DFT results

| formula | space group | theory | remark | result |
|---|---|---|---|---|
| KLiPtF6 | P312 | SevenNet-0 (machine-learned potential) | - | unit cell volume (9 atoms) 143.8 Å³ |
| LuZrNO2 | Imma | PBEsol | - | volume of the unit cell 255.8 Å³; number of formula units Z 4 |
| BaAg2Sb4 | Fddd | HSE06 | doubtful: it relaxed to a cell whose proportions differ from the given one's by over 8% | unit-cell volume 1817 Å³; number of formula units Z 8; volume per atom 32.45 Å³ |
| Sr2LaNbO6 | R-3 | WC | - | conventional cell volume (hexagonal axes, Z = 3) 453.1 Å³ |
| Cd7S4TeSe2 | Cm | PET-MAD-S 1.6 (machine-learned potential) | - | unit cell volume 771.6 Å³; number of formula units Z 2 |
| Sc3AlN4 | Cmc2_1 | r2SCAN | - | unit cell volume 1779 Å³; number of atoms in the cell 160 |
| InAlPAs | Pmm2 | r2SCAN | - | unit-cell volume 96.74 Å³; number of atoms in the cell 4; volume per atom 24.19 Å³ |
| Ba2ZrReO6 | I4/mcm | r2SCAN | - | volume of the unit cell (40 atoms) 560.0 Å³ |
| MoO(OH) | P2_1/m | r²SCAN+U+rVV10 | - | conventional cell volume 83.28 Å³; number of formula units Z 2; volume per atom 10.41 Å³ |
| pyrite-type MnTe2 | Pa-3 | PET-OMat (a learned potential that was trained on PBE), at its own relaxed structure and not DFT's | - | unit cell volume (Z = 4) 257.4 Å³ |
| Al5P2As2Sb | R3m | r2SCAN | - | cell volume V (hexagonal axes, 30 atoms) 693.4 Å³ |
| Sb2O3 | R-3c | PBEsol | - | conventional cell volume (hexagonal axes, Z = 6) 450.1 Å³ |
| NiCu | Amm2 | HSE06 | doubtful | unit cell volume (Z = 6) 143.7 Å³ |
| B1 BaO | - | r2SCAN | - | volume of the unit cell (Z = 4) 170.2 Å³ |
| Mg6NiIn2 | P-62m | r2SCAN | - | unit cell volume (Z = 1) 185.4 Å³ |
| TaVO5 | I4mm | PET-OMat-S (machine-learned potential) | - | unit cell volume (Z = 2) 246.1 Å³ |
| 1T-NbS2 | P-3m1 | r²SCAN+D3(BJ) | - | cell volume 58.00 Å³; number of atoms in the cell 3 |
| PdAu2Cu9 | P-3m1 | optPBE-vdW | - | unit cell volume (12 atoms) 161.9 Å³; volume per atom 13.49 Å³ |
| TaMnCu6 | P4/mmm | PBEsol | - | unit cell volume 100.7 Å³; number of formula units Z 1 |
| LiRhAl2 | Fm-3m | PET-OMat-S (machine-learned potential) | - | unit-cell volume (16 atoms) 219.3 Å³ |
| Pt3Ag5 | Cmmm | PET-MAD-S 1.6 (machine-learned potential) | - | conventional cell volume 262.9 Å³; number of formula units Z 2; volume per atom 16.43 Å³ |
| RhIr2V3O12 | Imm2 | r²SCAN+U | - | volume of the conventional unit cell (144 atoms) 1763 Å³; volume per atom 12.24 Å³ |
| body-centered cubic Li | - | RPBE | - | unit cell volume (2 atoms) 41.37 Å³ |
| rock-salt InN | Fm-3m | PBEsol | - | unit-cell volume 100.6 Å³; number of formula units Z 4; volume per atom 12.57 Å³ |
| La2SnPbO2 | P4mm | r²SCAN+rVV10 | - | conventional cell volume 141.0 Å³; number of formula units Z 1; volume per atom 23.51 Å³ |
| AgAu3O2 | R-3m | r²SCAN+rVV10 | - | unit cell volume (hexagonal axes, 18 atoms) 314.0 Å³; volume per atom 17.44 Å³ |
| Pb5ZrTi4O15 | P4 | r²SCAN+rVV10 | - | cell volume V (25 atoms) 326.0 Å³; volume per atom 13.04 Å³ |
| Ga4P3Sb | P-43m | GFN1-xTB (tight binding) | - | cell volume V 191.3 Å³; number of atoms in the cell 8 |
| TiSn3S3Se5 | P3m1 | rVV10 | - | unit cell volume 297.3 Å³; number of atoms in the cell 12; volume per atom 24.77 Å³ |
| NaLu2F7 | R-3m | r2SCAN | - | cell volume V (hexagonal axes) 404.4 Å³; number of atoms in the cell 30 |
| Lu2O3 | C2/m | r2SCAN | - | volume of the unit cell 259.0 Å³; number of atoms in the cell 20 |
| CrPd5Ag4 | R-3m | r2SCAN | - | unit cell volume (hexagonal axes, Z = 3) 471.9 Å³ |